Task: estimate the OFR2 result for NbAu<sub>2</sub> (I4/mmm, no. 139).
Answer: unit cell volume (Z = 2) 102.5 Å³

Q: What does rigid-ion Morse (force field) give for forsterite (magnesium orthosilicate)?
A: The unit cell volume is 296.4 Å³ and the number of formula units Z is 4.

Task: estimate the r²SCAN result for Sc<sub>3</sub>Mn<sub>2</sub>RuGe<sub>3</sub> (Amm2, no. 38).
Answer: unit cell volume (Z = 2) 306.2 Å³

Task: estimate the r2SCAN+rVV10 result for CuAlGeSe<sub>4</sub> (I-4, no. 82).
Answer: unit cell volume 319.9 Å³, number of atoms in the cell 14 and volume per atom 22.85 Å³

Task: estimate the PET-OMat-S (machine-learned potential) result for Cs<sub>2</sub>LiIrBr<sub>6</sub> (P-3m1, no. 164).
Answer: unit cell volume (10 atoms) 340.6 Å³

Q: What does GGA-PBEsol give for Cu<sub>2</sub>InBS<sub>4</sub> (I-4, no. 82)?
A: The unit cell volume (16 atoms) is 273.3 Å³.

Q: What does r2SCAN+rVV10 give for C<sub>13</sub>H<sub>7</sub>F<sub>4</sub>N (Pc, no. 7)?
A: The unit cell volume (Z = 2) is 502.0 Å³.

Task: estimate the HISS result for Zr2MoPd (P4/mmm).
Answer: unit cell volume 74.04 Å³ and number of atoms in the cell 4

Task: estimate the r²SCAN result for TmBi2O4I (P4/mmm).
Answer: unit cell volume 145.4 Å³ and number of atoms in the cell 8

Task: estimate the r2SCAN+rVV10 result for trigonal NaYMg₂Cd₄Te₈ (P3̄m1).
Answer: unit cell volume 537.9 Å³, number of atoms in the cell 16 and volume per atom 33.62 Å³

Task: estimate the GGA-PBEsol result for Mn2Pt6Ni (Fmmm) (remark: not the ground state).
Answer: unit cell volume 504.0 Å³ and number of formula units Z 4

Task: estimate the r²SCAN result for Co3NiSi8 (Pm-3m).
Answer: unit cell volume (Z = 1) 150.8 Å³ and volume per atom 12.57 Å³

Q: What does GGA-PBEsol give for BaSrLaBiO6 (Cm)?
A: The unit cell volume is 326.3 Å³ and the number of formula units Z is 2.

Task: estimate the r²SCAN result for DyNi4Au (F-43m).
Answer: unit cell volume (24 atoms) 329.8 Å³

Q: What does r²SCAN give for SrTiO<sub>3</sub> (STO) (R-3c, no. 167)?
A: The unit cell volume (hexagonal axes) is 357.6 Å³ and the number of formula units Z is 6.

Task: estimate the r²SCAN result for Cu<sub>3</sub>VSeS<sub>3</sub> (R3m, no. 160).
Answer: unit cell volume (hexagonal axes, 24 atoms) 479.5 Å³

Task: estimate the PET-MAD-S 1.6 (machine-learned potential) result for SnGe<sub>2</sub>STe<sub>2</sub> (Cm, no. 8).
Answer: unit cell volume 331.0 Å³ and number of formula units Z 2

Q: What does OFR2 give for ZnCu<sub>2</sub>Ag (P4/mmm, no. 123)?
A: The unit cell volume (4 atoms) is 52.96 Å³.

Task: estimate the HSE06+D3(BJ) result for Th<sub>3</sub>Se<sub>3</sub>H<sub>3</sub>IBr<sub>2</sub> (Cm, no. 8).
Answer: unit cell volume 564.7 Å³ and number of atoms in the cell 24

Task: estimate the r²SCAN result for Ag3Ga (Pm-3m).
Answer: unit cell volume (Z = 1) 67.79 Å³

Q: What does r2SCAN+rVV10 give for NdSbO<sub>4</sub> (neodymium orthoantimonate) (P2<sub>1</sub>/c, no. 14)?
A: The unit cell volume is 316.8 Å³ and the number of formula units Z is 4.

Task: estimate the r²SCAN result for CuZrO<sub>3</sub> (copper zirconate) (Pc, no. 7).
Answer: unit cell volume 901.6 Å³, number of formula units Z 16 and volume per atom 11.27 Å³

Task: estimate the MACE-MPA-0 (machine-learned potential) result for ZrIr<sub>5</sub> (P2/m, no. 10).
Answer: unit cell volume 91.90 Å³ and number of atoms in the cell 6

Task: estimate the GGA-PBEsol result for TiNbMoPt (F-43m, no. 216).
Answer: unit cell volume 251.6 Å³ and number of atoms in the cell 16